NiPdGe2 in P2_1/m | PBEsol | unit cell volume 116.0 Å³ | number of atoms in the cell 8
VRb2NF5 in I4/mmm | r²SCAN+U | volume of the conventional unit cell (36 atoms) 697.7 Å³